Calculated properties

* Ca1 Sb3 (No. 2): r2SCAN+rVV10 bulk modulus 37 GPa
* Co6RhIr (P-6m2): r2SCAN meta-GGA field gradient Vzz (Rh) 0.03 ×10²¹ V/m²